First-principles data

| formula | space group | system | method | remark | result | experiment |
|---|---|---|---|---|---|---|
| TiNbWIr | F-43m, #216 | - | r²SCAN | - | Ti 3d partial density of states at the Fermi level per eV per Ti atom 0.25; Nb 4d partial density of states at the Fermi level per eV per Nb atom 0.29; W 5d partial density of states at the Fermi level per eV per W atom 0.22; Ir 5d partial density of states at the Fermi level per eV per Ir atom 0.22 | - |
| Mn2SnF8 | C2/m, #12 | - | r2SCAN+U | has imaginary modes | lowest phonon frequency ω_min (imaginary shown as negative) -47 cm⁻¹; upper limit of the phonon spectrum 655 cm⁻¹; highest zone-center longitudinal optical phonon frequency 655 cm⁻¹ | - |
| chalcopyrite zinc germanium arsenide | - | - | HSE06 with spin–orbit coupling | - | intrinsic Seebeck coefficient at 600 K with DOS scattering -804 μV/K; intrinsic Seebeck coefficient at 900 K with DOS scattering -535 μV/K | - |
| AgNi2AuO4 | P-6m2, #187 | - | r2SCAN+U | - | plasma frequency ωp 3.33 eV; root-mean-square Fermi velocity 3.36 ×10⁵ m/s; resistivity–mean free path product (ρλ) 16.1 ×10⁻¹⁶ Ω m²; ħω_p,min 2.40 eV; plasma frequency along the direction where it is highest 3.71 eV; ρ × λ (best axis) 13.2 ×10⁻¹⁶ Ω m² | - |
| RbTlGa2F8 | I-4, #82 | - | r²SCAN | - | per-atom electron population of the occupied Rb(4p) states 6.0; band center ε_4p − E_VBM of occupied Rb states -7.45 eV; per-atom electron population of the occupied Tl(6s) states 1.9; band center ε_6s − E_VBM of occupied Tl states -1.14 eV; per-atom electron population of the occupied Tl(6p) states 0.3; band center ε_6p − E_VBM of occupied Tl states -3.00 eV | - |
| BeSe0.631S0.369 | F-43m, #216 | randomly mixed alloy | HSE06 | - | calculated VBM–CBM gap 3.60 eV | - |
| La5HgTe4 | I4/m, #87 | - | r2SCAN+rVV10 | - | calculated Eg (with SOC) 0.00 eV | - |
| ordered CdSnSb0.5P1.5 | C2, #5 | - | r2SCAN with spin–orbit coupling | The undoped crystal's own electrons and holes change the coefficient by 10 μV/K or more up to 10¹⁸ per cm³ at 600 K and up to 10¹⁹ at 900 K, and the second set's often at heavier doping and lower temperature too. Those values, of which some even have their sign reversed, hang on the gap, and on giving electrons and holes the same relaxation time. r2SCAN usually makes a gap too narrow. HSE06 gives these bands a gap of 0.79 eV | 300 K undoped thermopower along the axis of third-highest σ -583 μV/K; 600 K undoped thermopower along the axis of third-highest σ -280 μV/K; 900 K undoped thermopower along the axis of third-highest σ -177 μV/K | - |
| EuTmCuS3 | Cmcm, #63 | 151Eu Mössbauer spectrum | r²SCAN | - | Eu IS vs. EuF3 -12.8 mm/s; Mössbauer quadrupole coupling of europium -6.54 mm/s; Eu-site Vzz -5.20 ×10²¹ V/m²; asymmetry parameter of the electric field gradient at Eu 0.96 | - |
| ordered AlAs0.5Sb0.5 | R3m, #160 | +1% axial strain in the [0001] direction | r²SCAN | - | E_strain 0.957 meV per atom; σ (uniaxial, tension positive) 1.171 GPa | - |
| Rb3Cd2MnCl9 | P-3m1, #164 | - | r2SCAN+U+rVV10 | - | net magnetization 0.00 μB per atom | - |
| InGa3 | Cmcm | - | r²SCAN | - | density 6.60 g/cm^3 | - |
| Bi14O16(SeO4)5 | C2 | holes | r2SCAN with spin–orbit coupling | The holes are so heavy that they may hop rather than move in bands, which the calculation assumes | maximum PF/τ at 300 K 2.8 ×10¹⁰ W/(m K² s); maximum PF/τ at 600 K 3.6 ×10¹⁰ W/(m K² s); maximum PF/τ at 900 K 4.1 ×10¹⁰ W/(m K² s) | - |
| ordered In0.6Al0.4As0.6Sb0.4 | R3m, #160 | - | PBEsol | without LO-TO splitting | highest phonon wavenumber at q = 0 (without LO–TO splitting) 352 cm⁻¹ | - |
| CoPdSb2(10-11) surface | P-3m1, #164 | top layer half a layer of Co, then Sb | r²SCAN | - | surface relaxation Δz of the outer Co atoms (relative to the slab center, outward positive) -0.25 Å | - |
| VWCN | Pmn21, #31 | in the NbWCN lattice | HSE06 | - | density of states within about 0.2 eV of the Fermi energy 0.076 states/eV per atom | - |
| NbNi3 | Pmmn | - | r²SCAN | - | modulus of elasticity in shear 84.0 GPa; Young's modulus E 225 GPa; negative ratio of transverse to axial strain 0.34; density 9.28 g/cm^3; hydrostatic bulk modulus 231 GPa; A^U 0.41 | - |
| Fe6Ga2C | P4/mmm | - | r²SCAN | - | formation energy per atom -0.01 eV per atom | - |
| Ca2PbSi3O9 | P-1 | - | r²SCAN | - | energy above the convex hull 0.0 meV per atom; cohesive energy (E_coh) 6.08 eV per atom; density 4.35 g/cm^3; E_form (SOC) -2.957 eV per atom | density 4.31 g/cm³ (margarosanite) |
| rock-salt lead polonide | - | p-type conduction | r2SCAN with spin–orbit coupling | The undoped crystal's own electrons and holes change the coefficient by 10 μV/K or more up to 10¹⁹ per cm³ at 300 K, up to 10²⁰ at 600 K and up to 10²⁰ at 900 K, and the second set's often at heavier doping and lower temperature too. Those values hang on the overlap, and on giving electrons and holes the same relaxation time. r2SCAN can close a real gap. HSE06 gives these bands no gap | absolute Seebeck coefficient S(T = 600 K) at doping level N = 1e+18 cm⁻³ 52 μV/K; absolute Seebeck coefficient S(T = 600 K) at doping level N = 1e+19 cm⁻³ 63 μV/K; absolute Seebeck coefficient S(T = 600 K) at doping level N = 1e+20 cm⁻³ 121 μV/K; absolute Seebeck coefficient S(T = 600 K) at doping level N = 1e+21 cm⁻³ 65 μV/K | - |
| ordered Mg0.5Hg0.25Cd0.25Se | I-42m, #121 | Hg-on-Cd antisite defect, in the growth environment that most promotes this defect | r2SCAN+rVV10 with HSE06 band edges | - | defect formation energy E^f for a mid-gap Fermi level 0.08 eV | - |
| AuTe2I | Pmma, #51 | - | r2SCAN with spin–orbit coupling | The undoped crystal's own electrons and holes change the coefficient by 10 μV/K or more up to 10²⁰ per cm³ at 300 K, up to 10²⁰ at 600 K and up to 10²⁰ at 900 K, and the second set's often at heavier doping and lower temperature too. Those values hang on the overlap, and on giving electrons and holes the same relaxation time. r2SCAN can close a real gap. HSE06 gives these bands no gap | σ/τ (undoped, 300 K) 23 ×10¹⁸ per Ω m s; σ/τ (undoped, 600 K) 26 ×10¹⁸ per Ω m s; σ/τ (undoped, 900 K) 29 ×10¹⁸ per Ω m s | - |
| Sm3Rh4Sn13 | Pm-3n, #223 | - | r²SCAN | - | modulus of elasticity in shear 47.8 GPa; Young's modulus E 122 GPa; negative ratio of transverse to axial strain 0.28; density 8.72 g/cm^3; hydrostatic bulk modulus 93.3 GPa; A^U 0.07 | - |
| Zr6PtSb2 | P-62m | - | PBEsol with spin–orbit coupling | - | median phonon energy weighted by contribution to the resistivity at 77 K 13 meV | - |